Computed values

r2SCAN predicts that trigonal IrRuMgO6 (P-31c) (at T = 300 K) (remark: metallic, and in good metals electrons carry most of the heat; the lattice part leaves out scattering by electrons, so may be too high) has a lattice thermal conductivity within one 100 nm grain (a) of 9.2 W/(m K), a lattice thermal conductivity within one 100 nm grain (b) of 9.2 W/(m K) and a lattice thermal conductivity within one 100 nm grain (c) of 9.8 W/(m K).

r2SCAN gives orthorhombic CsB3O5 (P2_12_12_1) (at T = 300 K) a lattice thermal conductivity within one 100 nm grain (a) of 0.90 W/(m K) and a lattice thermal conductivity within one 100 nm grain (c) of 1.1 W/(m K).

r2SCAN gives double perovskite MoMgSr2O6 (P2_1/c) (at T = 300 K) a lattice thermal conductivity within one 100 nm grain (a) of 2.4 W/(m K), a lattice thermal conductivity within one 100 nm grain (b) of 2.5 W/(m K) and a lattice thermal conductivity within one 100 nm grain (c) of 2.2 W/(m K).

r2SCAN gives tetragonal GaIr2Ta2Sb (I-42d) (at T = 300 K) a lattice thermal conductivity within one 100 nm grain (a) of 11 W/(m K), a lattice thermal conductivity within one 100 nm grain (b) of 11 W/(m K) and a lattice thermal conductivity within one 100 nm grain (c) of 9.2 W/(m K).

r²SCAN+rVV10 gives rhombohedral CeLa3Rb4Se8 (R-3m) (at T = 600 K) a lattice thermal conductivity within one 100 nm grain (a) of 1.5 W/(m K), a lattice thermal conductivity within one 100 nm grain (b) of 1.5 W/(m K) and a lattice thermal conductivity within one 100 nm grain (c) of 0.77 W/(m K).

r2SCAN predicts that monoclinic Bi2O6S (C2/c) (at T = 300 K) has a lattice thermal conductivity within one 100 nm grain (a) of 0.88 W/(m K), a lattice thermal conductivity within one 100 nm grain (b) of 1.2 W/(m K) and a lattice thermal conductivity within one 100 nm grain (c) of 1.6 W/(m K).

r2SCAN predicts that rhombohedral Al10MgO16 (R3m) (at T = 600 K) has a lattice thermal conductivity within one 100 nm grain (a) of 9.3 W/(m K), a lattice thermal conductivity within one 100 nm grain (b) of 9.3 W/(m K) and a lattice thermal conductivity within one 100 nm grain (c) of 6.5 W/(m K).

r2SCAN gives monoclinic Al4CdO7 (C2/c) (at T = 600 K) a lattice thermal conductivity within one 100 nm grain (a) of 3.2 W/(m K), a lattice thermal conductivity within one 100 nm grain (b) of 2.8 W/(m K) and a lattice thermal conductivity within one 100 nm grain (c) of 4.5 W/(m K).

r2SCAN gives fluorcaphite (SrCa4P3O12F) (at T = 300 K) a lattice thermal conductivity within one 100 nm grain (a) of 1.3 W/(m K), a lattice thermal conductivity within one 100 nm grain (b) of 1.3 W/(m K) and a lattice thermal conductivity within one 100 nm grain (c) of 1.5 W/(m K).

r2SCAN gives SrZn2WN4 (I-42m) (at 600 K) a lattice thermal conductivity within one 100 nm grain (a) of 3.1 W/(m K), a lattice thermal conductivity within one 100 nm grain (b) of 3.1 W/(m K) and a lattice thermal conductivity within one 100 nm grain (c) of 2.1 W/(m K).

r2SCAN predicts that orthorhombic SnSr2O4 (Pbam) (at T = 600 K) has a lattice thermal conductivity within one 100 nm grain (a) of 2.6 W/(m K), a lattice thermal conductivity within one 100 nm grain (b) of 2.9 W/(m K) and a lattice thermal conductivity within one 100 nm grain (c) of 4.2 W/(m K).

r2SCAN gives orthorhombic Zn2MgS3 (Cmc2_1) (at T = 600 K) a lattice thermal conductivity within one 100 nm grain (a) of 3.2 W/(m K), a lattice thermal conductivity within one 100 nm grain (b) of 3.5 W/(m K) and a lattice thermal conductivity within one 100 nm grain (c) of 4.0 W/(m K).

r2SCAN gives orthorhombic TiCa2O4 (Fddd) (at T = 600 K) a lattice thermal conductivity within one 100 nm grain (a) of 2.0 W/(m K), a lattice thermal conductivity within one 100 nm grain (b) of 2.7 W/(m K) and a lattice thermal conductivity within one 100 nm grain (c) of 2.9 W/(m K).

r2SCAN predicts that triclinic Ba2B2O5 (P-1) (at T = 300 K) has a lattice thermal conductivity within one 100 nm grain (a) of 1.4 W/(m K), a lattice thermal conductivity within one 100 nm grain (b) of 0.96 W/(m K) and a lattice thermal conductivity within one 100 nm grain (c) of 1.1 W/(m K).

r²SCAN+U predicts that orthorhombic FeSO4 (Pnma) (at T = 300 K) has a lattice thermal conductivity within one 100 nm grain (a) of 2.3 W/(m K), a lattice thermal conductivity within one 100 nm grain (b) of 2.0 W/(m K) and a lattice thermal conductivity within one 100 nm grain (c) of 1.9 W/(m K).

r²SCAN+rVV10 gives KMnSb (P4/nmm) (at 300 K) a lattice thermal conductivity within one 100 nm grain (a) of 3.1 W/(m K), a lattice thermal conductivity within one 100 nm grain (b) of 3.1 W/(m K) and a lattice thermal conductivity within one 100 nm grain (c) of 0.94 W/(m K).

r²SCAN+U gives orthorhombic VTi2O4 (Fdd2) (at T = 300 K) a lattice thermal conductivity within one 100 nm grain (a) of 6.4 W/(m K), a lattice thermal conductivity within one 100 nm grain (b) of 5.3 W/(m K) and a lattice thermal conductivity within one 100 nm grain (c) of 8.2 W/(m K).

r²SCAN+rVV10 gives monoclinic SnCdCu2TeSe3 (Cm) (at T = 300 K) a lattice thermal conductivity within one 100 nm grain (a) of 2.2 W/(m K), a lattice thermal conductivity within one 100 nm grain (b) of 2.2 W/(m K) and a lattice thermal conductivity within one 100 nm grain (c) of 1.8 W/(m K).

r2SCAN gives monoclinic Zn2GeSiN4 (P2_1) (at T = 600 K) a lattice thermal conductivity within one 100 nm grain (a) of 7.2 W/(m K), a lattice thermal conductivity within one 100 nm grain (b) of 8.7 W/(m K) and a lattice thermal conductivity within one 100 nm grain (c) of 7.4 W/(m K).

r2SCAN predicts that tetragonal RuGaSbO6 (P4_2nm) (at T = 300 K) has a lattice thermal conductivity within one 100 nm grain (a) of 14 W/(m K), a lattice thermal conductivity within one 100 nm grain (b) of 14 W/(m K) and a lattice thermal conductivity within one 100 nm grain (c) of 17 W/(m K).

r2SCAN gives orthorhombic TiCrZnS4 (Imma) (at T = 300 K) a lattice thermal conductivity within one 100 nm grain (a) of 4.9 W/(m K), a lattice thermal conductivity within one 100 nm grain (b) of 5.5 W/(m K) and a lattice thermal conductivity within one 100 nm grain (c) of 4.8 W/(m K).

r2SCAN predicts that trigonal SnMgTeO6 (P321) (at T = 600 K) has a lattice thermal conductivity within one 100 nm grain (a) of 3.0 W/(m K), a lattice thermal conductivity within one 100 nm grain (b) of 3.0 W/(m K) and a lattice thermal conductivity within one 100 nm grain (c) of 2.9 W/(m K).

r2SCAN predicts that triclinic BiMgO5As (P-1) (at T = 600 K) has a lattice thermal conductivity within one 100 nm grain (a) of 1.8 W/(m K), a lattice thermal conductivity within one 100 nm grain (b) of 1.9 W/(m K) and a lattice thermal conductivity within one 100 nm grain (c) of 1.9 W/(m K).

r2SCAN predicts that KLaP2S6 (P21/c) (at 300 K) has a lattice thermal conductivity within one 100 nm grain (a) of 0.44 W/(m K), a lattice thermal conductivity within one 100 nm grain (b) of 1.0 W/(m K) and a lattice thermal conductivity within one 100 nm grain (c) of 1.2 W/(m K).

r²SCAN+U predicts that monoclinic VMg3O4 (P2/c) (at T = 600 K) has a lattice thermal conductivity within one 100 nm grain (a) of 8.0 W/(m K), a lattice thermal conductivity within one 100 nm grain (b) of 7.5 W/(m K) and a lattice thermal conductivity within one 100 nm grain (c) of 8.4 W/(m K).